TlTi2Br6 in C2/m
functional: r2SCAN+U+rVV10
ΔE_hull: 32 meV/atom
density: 4.48 g/cc
DFT+SOC formation energy: -1.282 eV atom⁻¹

Cr3CoIr4 in I4/mmm
functional: r2SCAN
intraband plasma frequency: 4.17 eV
rms electron group velocity at EF: 3.49 ×10⁵ m/s
ρλ: 10.5 ×10⁻¹⁶ Ω m²
minimum plasma energy ħω_p: 2.56 eV
ħω_p (max): 4.77 eV
ρλ product along the best axis: 8.03 ×10⁻¹⁶ Ω m²

melilite-type Ba₂CdGe₂O₇
functional: r2SCAN
ΔE_hull: 0.0 meV/atom
cohesive energy: 5.04 eV atom⁻¹
density: 5.15 g/cc

wurtzite AlN in P63mc, Ca on Al's site next to Si on Al's site
functional: r2SCAN
transition level ε(1+/2+) measured from the VBM: -0.39 eV
transition level ε(0/1+) measured from the VBM: 0.25 eV

HgZnSe₂ in Cm, No. 8
functional: r2SCAN + spin-orbit coupling
remark: The undoped crystal's own electrons and holes change the coefficient by 10 μV/K or more up to 10¹⁸ per cm³ at 600 K and up to 10¹⁹ at 900 K, and the second set's often at heavier doping and lower temperature too. Those values, of which some even have their sign reversed, hang on the gap, and on giving electrons and holes the same relaxation time. r2SCAN usually makes a gap too narrow. HSE06 gives these bands a gap of 0.84 eV
largest principal value of the undoped σ/τ tensor at 300 K: 0.0019 ×10¹⁸ per Ω m s
largest principal value of the undoped σ/τ tensor at 600 K: 0.13 ×10¹⁸ per Ω m s
largest principal value of the undoped σ/τ tensor at 900 K: 0.65 ×10¹⁸ per Ω m s
intrinsic conductivity per relaxation time σ/τ at 300 K along the second most conductive axis: 0.0015 ×10¹⁸ per Ω m s
intrinsic conductivity per relaxation time σ/τ at 600 K along the second most conductive axis: 0.11 ×10¹⁸ per Ω m s
intrinsic conductivity per relaxation time σ/τ at 900 K along the second most conductive axis: 0.57 ×10¹⁸ per Ω m s

SrRh₆SiP₃ in P6̄m2, No. 187
functional: r2SCAN
Bader partial charge averaged over Sr sites: 1.34 e
Bader partial charge averaged over Rh sites: -0.25 e
Bader partial charge averaged over Si sites: 0.91 e
Bader partial charge averaged over P sites: -0.25 e

Ca₂P₂Se₆ in R3̄, No. 148
functional: r2SCAN+rVV10 shifted to the HSE06 gap
optical absorption edge at 1 μm⁻¹ (direct transitions only): 3.39 eV
theoretical onset–gap separation (E_onset − E_gap): 0.13 eV
optical absorption edge at 10 μm⁻¹ (direct transitions only): 3.82 eV
linear absorption coefficient (direct transitions, 589 nm): 0.00 per μm
maximum theoretical PV efficiency for a 0.5-micrometer-thick absorber (direct absorption only): 1.9 %

Ge(110) contacted by Mo
functional: r2SCAN with HSE06 band edges
n-type Schottky barrier height: 0.49 eV
p-type Schottky barrier height: 0.16 eV

PbY₈Ta₃O₂₁ in C2, No. 5
functional: r2SCANh
theoretical band gap: 1.81 eV

Sc₄ZrSb₅ in Immm, No. 71
functional: r2SCAN+rVV10
Sb 5p electron count per atom (filled states): 3.9
DOS-weighted average of E − EF over occupied Sb 5p states: -2.92 eV

a-Si–O (33.3 at.% Si and 66.7 at.% O), europium substitutional on silicon, averaged over sites
functional: HSE06
remark: this method missed its lab check; a learned potential made the glass; HSE06 spreads holes too much in silica
vertical transition level (0 → -1) relative to the valence band maximum: 4.43 eV
vertical defect level below Ec, charge state 0 to -1: 3.07 eV
vertical transition level (-1 → 0) relative to the valence band maximum: 1.05 eV
vertical defect level below Ec, charge state -1 to 0: 6.44 eV
vertical transition level (-2 → -1) relative to the valence band maximum: 5.70 eV
vertical defect level below Ec, charge state -2 to -1: 1.79 eV

Bi₂O₂S(021) [Pnnm] on PbBr₂(001) [Pnma]
functional: r2SCAN+rVV10 with HSE06 band edges
valence band offset ΔEv (positive if lower in PbBr₂): 0.945 eV
conduction band offset ΔEc (positive if lower in PbBr₂): -1.23 eV

KHg in P1̄, No. 2
functional: r2SCAN
elastic stiffness C24: 2.7 GPa
elastic stiffness C25: 0.3 GPa
elastic stiffness C26: -2.6 GPa
elastic stiffness C34: 0.7 GPa
elastic stiffness C35: -0.8 GPa
elastic stiffness C36: 0.3 GPa

Au₃Cu₅ in Cmmm, No. 65, external pressure of 12 GPa
functional: PBEsol+D3
electronic density of states near the Fermi level (within about 0.2 eV): 0.260 states/eV per atom

Sc₃AlTe₆ in Cmc2₁, No. 36
functional: r2SCAN+rVV10
principal EFG component Vzz at the Al site: 0.90 ×10²¹ V/m²
ηQ(Al): 0.85
abs(CQ) for Al: 3.18 MHz
highest-frequency Al NQR line: 0.861 MHz

La₆SiAs₂S₃ in C2/m, No. 12
functional: r2SCAN+rVV10
wavelength of the reflectance dip: 670 nm
reflectance at the dip: 23 %

CsUTiSe₅ in Pmma, No. 51
functional: r2SCAN+rVV10
Bader partial charge averaged over Cs sites: 0.82 e
Bader partial charge averaged over U sites: 1.94 e
Bader partial charge averaged over Ti sites: 1.60 e
Bader partial charge averaged over Se sites: -0.87 e

LaNiPdAs₂ in P4/nmm, No. 129
functional: r2SCAN
DOS-weighted average of E − EF over occupied Pd 4d states: -3.22 eV
As 4s electron count per atom (filled states): 1.6
DOS-weighted average of E − EF over occupied As 4s states: -11.58 eV
As 4p electron count per atom (filled states): 3.6
DOS-weighted average of E − EF over occupied As 4p states: -3.90 eV

CaIn2O4 in Fd-3m
functional: LDA
remark: doubtful
directional harmonic mean hole mass ⟨1/mh*⟩⁻¹: 1.752 m_e

Ba₂TiBiSe₆ in R3̄, No. 148
functional: PET-OMat-S (machine-learned potential)
lowest zone-center optical phonon frequency (negative if imaginary): -79.87 cm-1

Rb₂MnCl₅ in I4mm, No. 107
functional: r2SCAN+U+rVV10
manganese site moment: 3.72 μB

Mg₄FeO₅ in I4/m, No. 87
functional: r2SCAN+U
theoretical band gap: 3.31 eV

Rb₃NaMnCl₆ in R3̄m, No. 166
functional: r2SCAN+U+rVV10
first-neighbor distance r(Mn–Cl): 2.57 Å
first-neighbor distance r(Na–Cl): 2.76 Å
first-neighbor distance r(Rb–Cl): 3.19 Å

Sr₂TaVO₆ in P2₁/c, No. 14
functional: r2SCAN+U
magnitude of the V spin magnetic moment with spin-orbit coupling: 1.47 μB

Hf₂TiAl in P4/mmm, No. 123
functional: r2SCAN
orbital-resolved DOS at EF for Hf 5d (eV⁻¹ per Hf atom): 0.81
orbital-resolved DOS at EF for Ti 3d (eV⁻¹ per Ti atom): 1.06
orbital-resolved DOS at EF for Al 3p (eV⁻¹ per Al atom): 0.20

FeH₁₀C₈O₁₂ in P1̄, No. 2
functional: r2SCAN+U+rVV10
average volume of iron atoms by Bader partitioning: 9.5 Å3
average volume of hydrogen atoms by Bader partitioning: 1.5 Å3
average volume of carbon atoms by Bader partitioning: 7.3 Å3
average volume of oxygen atoms by Bader partitioning: 16.2 Å3

ZrGaZn₂ in I4/mmm, No. 139
functional: PBEsol
remark: without LO-TO splitting
ω_max(Γ): 227 cm-1

C8H4BrNO3 in Pna21
functional: HSE06
theoretical direct gap Eg^dir: 3.58 eV
theoretical Eg^SOC: 3.58 eV

β-Y2Si2O7 in C2/m, interstitial Zn
functional: r2SCAN, against HSE06's band edges
donor ionization energy: 2.43 eV
acceptor ionization energy: 5.98 eV
depth ΔE of the deepest defect level from the closer of Ec and Ev: 2.43 eV

Ba₂SbO₂Se₂ in I4/mmm, No. 139
functional: r2SCAN
VLT (10 nm film): 73 %
spectral width of the hyperbolic regime: 0.71 eV
average interband ε₂ between 800 and 2500 nm: 0.01

In₂Al₂GeTe₄ in C2, No. 5, temperature: 600, bands: hse06, carriers: electrons, doping: 19
functional: AMSET without the carriers' screening of phonons (r2SCAN's bands fitted to HSE06's, with spin-orbit coupling)
ratio of POP to total scattering rate for electrons in the pristine crystal at T = 600 K: 83 %
inverse electron lifetime due to polar phonons in the impurity-free crystal at 600 K: 69.0 per ps
electrical conductivity at an electron concentration of 10¹⁹ cm⁻³ and 600 K (AMSET): 74 S/cm
n-type Seebeck coefficient S (10¹⁹ cm⁻³, 600 K, AMSET): -397 uV/K

alpha-BaZn2As2 in Pnma, neutral As vacancy, site 4c at 0.48 0.25 0.66, As-rich
functional: r2SCAN
defect formation energy without geometry optimisation: 3.38 eV